Within r²SCAN with spin–orbit coupling, p-type conduction in PbO in Pnma, no. 62 is found to have a peak relaxation-time-normalized power factor at 300 K with S at least 100 μV K⁻¹ in absolute value of 6.3 ×10¹⁰ W/(m K² s).
CdZn2Te3 in C2221, no. 20 was studied in DFT (PBEsol) (remark: doubtful), where its static dielectric constant ε_0 equals 11.8.
Within DFT (r2SCAN), VIr5Al4 in P4/mmm, no. 123 is found to have a net magnetic moment μ of 0.00 μB/atom.
Y2PTe in P63/mmc was studied in r²SCAN+SOC, where its near-Fermi-level density of states (DOS, window half-width ≈ 0.2 eV) equals 0.426 states/eV per atom.
CuScSe2 in P21/c, no. 14 was studied in DFT (r2SCAN), where its E_hull equals 0.0 meV atom⁻¹, its cohesive energy equals 4.54 eV/atom and its crystallographic density D_x equals 5.33 g/cm^3. As measured, CuScSe2 (trigonal, P-3) has a density of 5.39 g/cm³ (X-ray).
SnAs3Te6 in P21/m was studied in r²SCAN+rVV10, where its intraband plasma frequency equals 1.51 eV, its square root of the mean-square Fermi velocity equals 3.03 ×10⁵ m/s, its λ × ρ_0 equals 72.4 ×10⁻¹⁶ Ω m², its plasma frequency along the direction where it is lowest equals 0.83 eV, its largest intraband plasma frequency equals 2.13 eV and its best-axis ρλ equals 39.4 ×10⁻¹⁶ Ω m².
Within r²SCAN shifted to the HSE06 gap, MgSO4 in F-43m, no. 216 is found to have a direct absorption edge (α = 10 μm⁻¹) of 9.70 eV, a linear absorption coefficient (direct transitions, 589 nm) of 0.00 per μm and a maximum theoretical PV efficiency for a 0.5-micrometer-thick absorber (direct absorption only) of 0.0 %.
Within DFT (r2SCAN), Ce2VO2Se2 in C2/m, no. 12 is found to have an effective DOS N_v (T = 300 K) of 2.2e+21 per cm³, a valence-band separation E_v1 − E_v2 within the VBM spin channel of 0.00 eV and a depth of the opposite-spin valence-band top below the VBM of 1.90 eV.
Within HSE06 with spin–orbit coupling, p-type conduction in Ta4Ir5Sb5 in I-4, no. 82 is found to have a peak τ-scaled power factor σS²/τ at 300 K of 14 ×10¹⁰ W/(m K² s), a peak τ-scaled power factor σS²/τ at 600 K of 25 ×10¹⁰ W/(m K² s) and a peak τ-scaled power factor σS²/τ at 900 K of 33 ×10¹⁰ W/(m K² s).
Within r²SCAN with spin-orbit coupling, CoSbS in Pbca is found to have an E_inv (r2SCAN, negative for inverted bands) of 0.92 eV.
Within r²SCAN+rVV10, Ba7Se5S in Cmcm, no. 63 is found to have a 5d-projected local density of states at the Fermi level per eV per barium atom of 0.47, a 4p-projected local density of states at the Fermi level per eV per selenium atom of 0.018 and a 3p-projected local density of states at the Fermi level per eV per sulfur atom of 0.026.
Within DFT (r2SCAN), Co6Ir in C2/m, no. 12 is found to have a crystallographic density D_x of 11.20 g/cm^3, a cohesive energy of 5.05 eV/atom and a DOS at the Fermi level of 0.68 per eV per atom.
Within r²SCAN+rVV10 shifted to the HSE06 gap, C9H6O2 in P-1 is found to have a direct absorption edge (α = 1 μm⁻¹) of 3.64 eV, a computed absorption onset relative to the band gap of 0.06 eV, a direct absorption edge (α = 10 μm⁻¹) of 3.81 eV, a linear absorption coefficient (direct transitions, 589 nm) of 0.00 per μm and a maximum theoretical PV efficiency for a 0.5-micrometer-thick absorber (direct absorption only) of 0.7 %.
Within r²SCAN+U, the (010) facet of CrTi2O5 in P-1, no. 2 (terminated by Cr2O2 over O, from the bulk band edges) is found to have a conduction band minimum below the vacuum level of 3.12 eV.
Within DFT (r2SCAN), Ac2BiIrO8 in P-1, no. 2 is found to have an E_hull of 8 meV atom⁻¹, a cohesive energy of 5.39 eV/atom, a crystallographic density D_x of 8.33 g/cm^3 and an E_form (SOC) of -2.095 eV/atom.
Within DFT (r2SCAN), LiTlNpS3 in Cmcm, no. 63 is found to have a Tl 6s electron count per atom (filled states) of 1.9, an occupied Tl 6s band center relative to the valence band maximum of -4.27 eV, a Tl 6p electron count per atom (filled states) of 0.8, a Np 6d electron count per atom (filled states) of 2.3, a Np 5f electron count per atom (filled states) of 3.9 and an occupied Np 5f band center relative to the valence band maximum of -0.91 eV.
Within DFT (PBEsol), Ta2Mn3Al in P4/mmm (-3.6% biaxial strain in the (110) plane) is found to have a near-Fermi-level density of states (DOS, window half-width ≈ 0.2 eV) of 0.815 states/eV per atom, a spin polarisation near the Fermi level of -64.89 %, a highest spin magnetic moment among all atomic sites of 0.817 μ_B, a strain energy per atom of 48.50 meV atom⁻¹ and a mean biaxial stress (tension positive) of -17.25 GPa.
Within DFT (PBEsol), Heusler NbCo2Al is found to have a net magnetic moment μ of 0.50 μB/atom. When NbCo2Al (Fm-3m) is measured, the saturation moment per atom is 0.338 μB (at 4.2 or 5 K).
Within PBEsol, from the optical spectrum, Li2AuSn in F-43m, no. 216 (wavelength: 633, thickness: 10) is found to have a plasma frequency ω_p of the free electrons of 6.75 eV.
Ba3Pd3Ge in Cmcm, no. 63 was studied in DFT (r2SCAN), where its real part of the relative permittivity at 633 nm equals -0.04 and its dielectric loss factor ε″ at 633 nm wavelength equals 11.
HfPd3In2 in Cmmm, no. 65 was studied in DFT (r2SCAN), where its ε_2^inter(0.5 eV) equals 81, its ε_2^inter(0.75 eV) equals 40, its ε_2^inter(1 eV) equals 31, its ε_2^inter(1.25 eV) equals 27, its ε_2^inter(1.5 eV) equals 21 and its ε_2^inter(2 eV) equals 18.
RbHgBrF2 in P21/m was studied in r²SCAN+rVV10, where its electron effective mass m_e* at 6° from a equals 0.39 m₀, its effective electron mass in the b direction equals 0.65 m₀ and its effective mass of electrons at an angle of 6° to the normal of the ab plane equals 0.94 m₀.
Within r²SCAN with HSE06 band edges, a silicon atom occupying an aluminum lattice site (SiAl) in Sr5CaAl2O8F2 in Fmm2, no. 42 (in the growth that favours it most) is found to have a defect formation energy ΔH_D,q (q = +1, E_F = E_V) of -3.37 eV, a defect formation energy ΔH_D,q (q = -1, E_F = E_V) of 7.63 eV, a defect formation energy ΔH_D,q (q = -2, E_F = E_V) of 13.80 eV and a defect formation energy ΔH_D,q (q = -3, E_F = E_V) of 19.93 eV.
N-type conduction in Ag2Mo3Te3O16 in C2, no. 5 was studied in r²SCAN with spin–orbit coupling, where its thermoelectric power (TEP) at 300 K with doping of 1e+18 per cubic centimetre equals -597 uV/K, its thermoelectric power (TEP) at 300 K with doping of 1e+19 per cubic centimetre equals -399 uV/K, its thermoelectric power (TEP) at 300 K with doping of 1e+20 per cubic centimetre equals -207 uV/K and its thermoelectric power (TEP) at 300 K with doping of 1e+21 per cubic centimetre equals -46 uV/K.